Computed values

According to SCAN, hexagonal Ge<sub>2</sub>LuMn<sub>6</sub>Sn<sub>4</sub> in #191 (remark: other calculations of this phase find no net moment) has a net magnetic moment of 14.21 μB/formula unit. According to DFT (r2SCAN), Gd2Sn2O7 in Fd-3m has a net moment of 0.00 μB/formula unit. At the DFT (r2SCAN) level, tetragonal Br<sub>2</sub>Pb in #136 shows a total spin moment of 0.00 μB/formula unit. According to r²SCAN+rVV10, orthorhombic Ag<sub>2</sub>CdCl<sub>4</sub> in #74 has a total spin moment per formula unit of 0.00 μB. At the DFT (r2SCAN) level, orthorhombic AsCa<sub>2</sub>Rh<sub>2</sub> in #43 shows a magnetic moment per formula unit of 0.00 μB. At the r²SCAN+rVV10 level, cubic CaCd<sub>3</sub>O<sub>4</sub> in #221 shows a net magnetic moment of 0.00 μB per formula unit. At the r²SCAN+rVV10 level, YInSe2 in R-3m shows a total spin moment of 0.00 μB per formula unit. At the DFT (r2SCAN) level, cubic AsZr in #198 shows a net magnetic moment of 0.00 μB per formula unit.